Pt3V in Pm-3m, Re-for-Pt substitution, 1-in-24 replacement
functional: SOGGA
remark: doubtful: it includes the strain energy of another functional's geometry
substitution energy: 0.33 eV

Sn4Sb3Te in Cmmm, I-for-Te substitution, 1-in-4 replacement
functional: HSE06
substitution energy: 0.01 eV